First-principles data

Task: estimate the DFT (r2SCAN) result for Sc2BC2 [I4/mmm].
Answer: unit cell volume 118.3 Å³ and number of formula units Z 2

Task: estimate the Stillinger-Weber (force field) result for Cd2Zn3Se3Te2 [R3m].
Answer: unit cell volume (hexagonal axes) 804.0 Å³ and number of formula units Z 3

Task: estimate the DFT-LDA result for BaCaZn2Ge2 [Imm2].
Answer: unit cell volume 559.1 Å³ and number of formula units Z 4

Q: What does GFN1-xTB (tight binding) give for SnSi2 [Fm-3m]?
A: The unit cell volume is 261.8 Å³ and the number of atoms in the cell is 12.